First-principles data

| crystal | symmetry | system | method | result |
|---|---|---|---|---|
| Ba3HfV2O9 | C2 | - | r2SCAN+U | formation energy -3.2 eV/atom |
| K2O12P4Pb | I-4 | p-type carriers | HSE06 + spin-orbit coupling | Seebeck coefficient at 300 K (doping 1e+18 per cm³) 547 μV/K; Seebeck coefficient at 300 K (doping 1e+19 per cm³) 350 μV/K; Seebeck coefficient at 300 K (doping 1e+20 per cm³) 168 μV/K; Seebeck coefficient at 300 K (doping 1e+21 per cm³) 55 μV/K |